First-principles data

With DFT-PBEsol, we obtain for MgYPt<sub>2</sub>Al<sub>2</sub> intermetallic in P-3m1 a resistivity times mean free path, ρλ (in the basal plane) of 10.82 10⁻¹⁶ Ω m², a resistivity times mean free path, ρλ (along c) of 11.31 10⁻¹⁶ Ω m², a Poisson's ratio (Hill average) of 0.317, a longitudinal speed of sound in a polycrystal of 4.498 km/s, a transverse speed of sound in a polycrystal of 2.327 km/s and an elastic Debye temperature of 296.8 K.
Calculations on RuIr in P4/nmm (on the lattice of RuNi) with DFT-PBEsol yield a resistivity times mean free path, ρλ (in the basal plane) of 3.439 10⁻¹⁶ Ω m² and a resistivity times mean free path, ρλ (along c) of 4.646 10⁻¹⁶ Ω m².
Calculations on TaCuPtPd intermetallic in I-4m2 with DFT (r2SCAN) yield a resistivity times mean free path, ρλ (in the basal plane) of 8.161 10⁻¹⁶ Ω m² and a resistivity times mean free path, ρλ (along c) of 26.55 10⁻¹⁶ Ω m².
Calculations on SrPt2ZnCd in I-4m2 with DFT-PBEsol yield a resistivity times mean free path, ρλ (in the basal plane) of 18.28 10⁻¹⁶ Ω m², a resistivity times mean free path, ρλ (along c) of 11.40 10⁻¹⁶ Ω m², a Poisson's ratio (Hill average) of 0.386, a longitudinal speed of sound in a polycrystal of 3.427 km/s, a transverse speed of sound in a polycrystal of 1.475 km/s and an elastic Debye temperature of 180.6 K.
With DFT-PBEsol, we obtain for Nb2N in R-3m a resistivity times mean free path, ρλ (in the basal plane) of 9.180 10⁻¹⁶ Ω m² and a resistivity times mean free path, ρλ (along c) of 7.980 10⁻¹⁶ Ω m².
With LAK, we obtain for aluminum ([111] axis strained uniaxially by -3.6%) a resistivity times mean free path, ρλ (in the basal plane) of 5.206 10⁻¹⁶ Ω m² and a resistivity times mean free path, ρλ (along c) of 5.854 10⁻¹⁶ Ω m².
With DFT-PBEsol, we obtain for the barium lanthanum palladium phosphide BaLaPd<sub>2</sub>P<sub>2</sub> in P-3m1 a resistivity times mean free path, ρλ (in the basal plane) of 17.91 10⁻¹⁶ Ω m², a resistivity times mean free path, ρλ (along c) of 635.8 10⁻¹⁶ Ω m², a Poisson's ratio (Hill average) of 0.311, a longitudinal speed of sound in a polycrystal of 4.558 km/s, a transverse speed of sound in a polycrystal of 2.389 km/s and an elastic Debye temperature of 284.1 K.
Calculations on Sr<sub>2</sub>In intermetallic in I4/mmm with DFT (r2SCAN) yield a resistivity times mean free path, ρλ (in the basal plane) of 20.55 10⁻¹⁶ Ω m² and a resistivity times mean free path, ρλ (along c) of 16.60 10⁻¹⁶ Ω m².